Crystal, Symmetry, Theory, Shear modulus G [GPa], E [GPa], Transverse contraction ratio, Crystal density [g/cm3], Bulk modulus of elasticity [GPa], Universal anisotropy, lab value
CoB, Cmcm, DFT (r2SCAN), 163, 414, 0.27, 7.58, 299, 0.33, CoB (Pnma): density = 7.32 g/cm³ (theoretical density)
ScMgAg4, Cmmm, DFT (r2SCAN), 27.3, 74.2, 0.36, 7.63, 88.7, 5.5, -
tetragonal Ga₂CrV₅, No. 139, DFT (r2SCAN), 94.2, 237, 0.26, 6.94, 160, 0.21, -
triclinic NiMgP₂O₇, No. 2, r2SCAN+U, 63.4, 162, 0.28, 3.59, 114, 0.87, -